DFT results

HSE06 hybrid DFT run on 2H-MoSe2, Va_Se (remark: The perfect crystal gains by a distortion that a defect or a carrier set off in another calculation, so it is probably unstable at 0 K, and these numbers are for the undistorted form) finished: acceptor ionization energy (0/1−) = 0.94 eV, (0/1−) level's depth below the conduction band minimum = 0.54 eV
r2SCAN meta-GGA run on YAg2In [Fm-3m] finished: shear elastic modulus = 27 GPa, elastic modulus (E) = 74 GPa
r2SCAN meta-GGA run on tetragonal AuIn3Rh4 [P4/mmm] finished: bulk modulus B = 178 GPa
r2SCAN+U+rVV10 run on triclinic Cl8CoCsFe2 [P-1] finished: average Bader charge of Cs = 0.89 e, average Bader charge of Co = 1.29 e, average Bader charge of Fe = 1.49 e, average Bader charge of Cl = -0.64 e
r2SCAN meta-GGA run on tetragonal CoGa3La [I4mm] finished: volume dependence of the magnetic moment, ∂ln m/∂ln V = 1.15, bulk modulus = 84.9 GPa
rVV10 run on rhombohedral Cl2O2U [R-3m] finished: C13 = 2.56 GPa, C33 = 41.37 GPa, C44 = 7.67 GPa, VRH Poisson's ratio = 0.292
r2SCAN meta-GGA run on orthorhombic CrO6Y2 [Pnma] finished: shear elastic modulus = 32 GPa, elastic modulus (E) = 83 GPa
HSEsol run on cubic As7BiGa8 [F-43m] finished: E_f = -0.4 eV atom⁻¹
r2SCAN meta-GGA run on monoclinic CaO6P2 [P21/c], (001)-oriented surface, terminated by O over PO2 and O, from the bulk band edges finished: surface electron affinity (EA) = 3.4 eV
r2SCAN meta-GGA run on rhombohedral BrNbSe [R3m] finished: effective mass of electrons in the (001) plane = 4.5 mₑ, electron effective mass me* along the c direction = 4.7 mₑ
HSE06 hybrid DFT run on tetragonal CdHgS2 [I-42d] finished: electronic dielectric constant = 6.32, refractive index = 2.51, n_max − n_min = 0.010, normal-incidence reflectance below the band gap = 0.186, electronic polarizability = 15.5 Å³ per formula unit
r2SCAN meta-GGA run on orthorhombic CaGa2Mg5 [Immm] finished: nearest-neighbour bond length d(Mg–Ga) = 2.73 Å, nearest-neighbour bond length d(Ca–Ga) = 3.22 Å
r2SCAN+rVV10 run on monoclinic Ba3Pt2Sb4 [C2/m] finished: interband contribution to ε2 at 3 eV = 13, interband contribution to ε2 at 5 eV = 6.8
PET-OMat-S (machine-learned potential) run on rhombohedral BiFeO3, +2% biaxial strain in the (10-10) plane finished: lowest optical phonon frequency at Γ (imaginary shown as negative) = 77.88 1/cm
r2SCAN meta-GGA run on trigonal Fe5Ge [P-3m1], (01-11)-oriented surface finished: surface energy per unit area = 2.2 J/m^2
HSE06 hybrid DFT run on wurtzite ZnO [P63mc], Al on Zn's site next to interstitial H finished: binding energy for Fermi energy at the valence band edge (positive if bound) = -0.53 eV, binding energy for Fermi energy at mid-gap (positive if bound) = -0.53 eV, binding energy for Fermi energy at the conduction band edge (positive if bound) = -0.53 eV, binding energy for neutral defects (positive if bound) = -0.53 eV
r2SCAN+rVV10 run on Al2SbP [P-4m2] finished: u_rms,∥c(Al, 298 K) = 0.095 Å, rms displacement of Al perpendicular to c at 298 K = 0.095 Å, u_rms,∥c(Sb, 298 K) = 0.088 Å, rms displacement of Sb perpendicular to c at 298 K = 0.092 Å, u_rms,∥c(P, 298 K) = 0.090 Å, rms displacement of P perpendicular to c at 298 K = 0.088 Å
OFR2 run on Ti3Ru2Ir [I4/mmm], I4/mmm order with 56% unlike pairs finished: density of states N(E) averaged over approximately EF ± 0.4 eV = 0.929 states/eV per atom
r2SCAN meta-GGA run on Sr2Pt3 [Cmce] finished: shear elastic modulus = 34.8 GPa, elastic modulus (E) = 92.6 GPa, Poisson's ratio σ = 0.33, theoretical density = 10.9 g/cm^3, bulk modulus = 88.9 GPa, universal anisotropy index A^U = 0.60
r2SCAN meta-GGA run on hexagonal Tl3Y5 [P63/mcm] finished: volume-normalized absorption cross section of a small nanosphere in water (400–700 nm) = 22 μm²/μm³, volume-normalized absorption cross section of a small nanosphere in water (700–1350 nm) = 5.7 μm²/μm³
r2SCAN meta-GGA run on Al2GeS [I-42d] finished: density of states effective mass for electrons = 0.57 mₑ, effective DOS Nc (T = 300 K) = 1.1e+19 cm⁻³, energy separation between the two lowest conduction bands = 0.00 eV, hole effective mass mh* = 0.69 mₑ, m*_DOS,h = 2.1 mₑ, hole effective density of states (Nv) at 300 K = 7.6e+19 cm⁻³
r2SCAN+rVV10 run on orthorhombic Br6SrTh [Pmma] (remark: without LO-TO splitting) finished: maximum zone-center phonon frequency (no LO-TO splitting) = 179 1/cm
r2SCAN meta-GGA run on orthorhombic LaLiSn2 [Cmcm], (100)-oriented surface, 11.3 Å film finished: density of states N(E) averaged over approximately EF ± 0.2 eV = 0.401 states/eV per atom
r2SCAN+rVV10 run on C28H28Br2Cd2N4O10 [P-1] finished: in-plane electron effective mass = 11 mₑ, density of states effective mass for electrons = 5.5 mₑ, effective DOS Nc (T = 300 K) = 3.2e+20 cm⁻³, energy separation between the two lowest conduction bands = 0.09 eV, m*_DOS,h = 15 mₑ, hole effective density of states (Nv) at 300 K = 1.5e+21 cm⁻³